First-principles data

## SbSiTa (P4/nmm)
LDA results
cell volume: 106.0 Å³
number of atoms in the cell: 6

## As3HfLa2Rh4 (P-4m2)
r²SCAN results
unit cell volume: 191.0 Å³
number of formula units Z: 1
volume per atom: 19.10 Å³

## AsBaPd (P63/mmc)
r²SCAN results
conventional cell volume: 157.2 Å³
number of formula units Z: 2

## Cu2MnSe8Ti3 (R-3m)
r²SCAN results
cell volume (hexagonal axes, 42 atoms): 876.5 Å³
volume per atom: 20.87 Å³

## Ni3Ta2Zn (P63/mmc)
r²SCAN results
conventional cell volume: 157.0 Å³
number of formula units Z: 2
volume per atom: 13.08 Å³

## CaLaZnNbO6 (P1)
PBEsol results
unit cell volume: 122.8 Å³
number of atoms in the cell: 10
volume per atom: 12.28 Å³

## Mg2Y3Al (P-3m1)
PBEsol results
unit-cell volume: 150.0 Å³
number of formula units Z: 1
volume per atom: 25.00 Å³

## AsOsSe (P21/c)
r2SCAN+rVV10 results
unit cell volume: 212.0 Å³
number of atoms in the cell: 12

## osmium tetraphosphide (C2221)
OFR2 results
volume of the unit cell: 312.6 Å³
number of atoms in the cell: 20
volume per atom: 15.63 Å³

## PbTa2O6 (C2/m)
r²SCAN results
cell volume: 267.5 Å³
number of atoms in the cell: 18

## Br6Cl2PbSr3 (C2/m)
r2SCAN+rVV10 results
cell volume: 847.2 Å³
number of formula units Z: 2

## C2SnZr (P3m1)
PET-OMAD-S (machine-learned potential) results
unit cell volume (Z = 1): 64.21 Å³

## Zn3TeSe2 (Cc)
r2SCAN+rVV10 results
unit cell volume: 581.5 Å³
number of formula units Z: 4

## Al2CuNi (R3m)
PBEsol results
cell volume V (hexagonal axes): 156.6 Å³
number of formula units Z: 3

## MgZnAl4O8 (F-43m)
PBEsol results
conventional cell volume: 532.4 Å³
number of formula units Z: 4

## HfN6Zr5 (C2/m)
PBEsol results
volume of the conventional unit cell: 281.5 Å³
number of formula units Z: 2

## NiO (R-3m)
PET-OMat-S (machine-learned potential) results
cell volume (hexagonal axes): 56.59 Å³
number of formula units Z: 3

## plutonium (Fddd)
PBEsol results
unit cell volume (8 atoms): 134.5 Å³
volume per atom: 16.81 Å³

## As3B4InN2 (R3m)
r²SCAN results
cell volume V (hexagonal axes, 30 atoms): 378.4 Å³

## AlCdTi6Zn4 (C2/m)
PET-OMat-S (machine-learned potential) results
unit-cell volume (Z = 2): 389.1 Å³
volume per atom: 16.21 Å³

## AlBaCa2 (Cmcm)
r²SCAN results
volume of the conventional unit cell: 643.4 Å³
number of atoms in the cell: 16

## Ge3N2P2 (Pm)
PBE results
cell volume: 230.4 Å³
number of formula units Z: 2

## Pd2TaV (P4mm)
PET-OMat-S (machine-learned potential) results
cell volume V (4 atoms): 62.12 Å³
volume per atom: 15.53 Å³

## CoRuSi3V (R3m)
TM results
volume of the conventional unit cell (hexagonal axes): 249.8 Å³
number of formula units Z: 3

## B2FePd (I-4m2)
PBEsol results
unit cell volume (Z = 4): 142.9 Å³
volume per atom: 8.934 Å³

## AlIn3N4 (P-43m)
SevenNet-l3i5 (machine-learned potential) results
cell volume V: 116.4 Å³
number of formula units Z: 1

## Ga4MnNi5 (P4/mmm)
PET-OMat-S (machine-learned potential) results
cell volume (Z = 1): 123.4 Å³

## ScAlAs2 (P4/mmm)
PBEsol results
volume of the unit cell: 77.14 Å³
number of formula units Z: 1
volume per atom: 19.29 Å³

## In2SeS (P-1)
MACE-MPA-0+D3(BJ) (machine-learned potential) results
volume of the unit cell (16 atoms): 398.8 Å³
volume per atom: 24.93 Å³

## K3Rb3H4F2 (C2)
vdW-DF2 results
unit-cell volume: 568.1 Å³
number of formula units Z: 2

## Na2PbPuTe4 (P2/m)
r2SCAN+rVV10 results
volume of the conventional unit cell (8 atoms): 260.4 Å³

## aluminium (R-3m)
HSE12s results
volume of the unit cell (hexagonal axes, 9 atoms): 147.4 Å³